First-principles data

crystal	symmetry	theory	result
BaMgAsF	P4/nmm, #129	PET-OMAD-S+D3(BJ) (machine-learned potential)	unit cell volume (8 atoms) 174.0 Å³
SrZnSi2O6	C2/c, #15	r2SCAN meta-GGA	unit cell volume 466.0 Å³; number of atoms in the cell 40
NiCu44Ge5	Pmm2	DFT (PBEsol)	unit cell volume (50 atoms) 586.0 Å³; volume per atom 11.72 Å³
Ti2Cr	I4/mmm	TPSS	unit cell volume 88.43 Å³; number of formula units Z 2
Ge3C	P-3m1, #164	GFN1-xTB (tight binding)	unit cell volume 148.3 Å³; number of atoms in the cell 8; volume per atom 18.54 Å³
Fr2MoOCl5	I4mm, #107	r2SCAN meta-GGA	unit cell volume 572.3 Å³; number of formula units Z 2
BiTeSe4	P2/m, #10	r²SCAN+rVV10	unit cell volume 166.1 Å³; number of atoms in the cell 6
Cd2OS	Pnma	SevenNet-l3i5 (machine-learned potential)	unit cell volume 320.3 Å³; number of atoms in the cell 16
Cs4BiH	C2/c	r²SCAN+rVV10	unit cell volume 1081 Å³; number of formula units Z 4
La2CoNiSe6	R-3, #148	PET-OMat-S (machine-learned potential)	unit cell volume (hexagonal axes) 647.0 Å³; number of atoms in the cell 30; volume per atom 21.57 Å³
V	Im-3m	MEAM (force field)	unit cell volume 27.85 Å³; number of atoms in the cell 2
Cu2SnAs2	I-42d, #122	PET-OMAD-S (machine-learned potential)	unit cell volume (Z = 4) 405.3 Å³
Hf3Ru2Ir	P4/mmm, #123	HSE12s	unit cell volume 101.9 Å³; number of formula units Z 1; volume per atom 16.99 Å³
SnGe2Si3N8	Pm, #6	DFT (PBEsol)	unit cell volume 167.0 Å³; number of formula units Z 1
Mo2IrCu	Pmm2	DFT (PBE)	unit cell volume 57.88 Å³; number of atoms in the cell 4; volume per atom 14.47 Å³
SnSi2O6	C222, #21	DFT (PBE)	unit cell volume 295.9 Å³; number of formula units Z 2